* stannite copper cadmium germanium selenide: r²SCAN+rVV10 cell volume (Z = 2) 364.0 Å³
* Mg2SrSi (P4/nmm, no. 129): r²SCAN cell volume V 208.1 Å³, number of formula units Z 2, volume per atom 26.01 Å³
* Al2NiCuRh2 (Fmm2, no. 42): N12 (remark: doubtful: it relaxed to a cell whose proportions differ from the given one's by over 8%) volume of the conventional unit cell (Z = 4) 345.3 Å³
* Rb2ICl (Amm2, no. 38): r²SCAN+rVV10 volume of the unit cell (24 atoms) 995.8 Å³
* GaCuBSe4 (I-4, no. 82): GGA-PBE conventional cell volume 294.3 Å³, number of formula units Z 2
* NbCrMnO6 (P312, no. 149): r²SCAN unit cell volume 91.44 Å³, number of formula units Z 1, volume per atom 10.16 Å³
* Mo3KS3 (P63/m, no. 176): r²SCAN+rVV10 cell volume V 289.7 Å³, number of atoms in the cell 14
* Pb2ScSbS6 (Fm-3m, no. 225): PET-OMAD-S (machine-learned potential) cell volume V (Z = 4) 935.1 Å³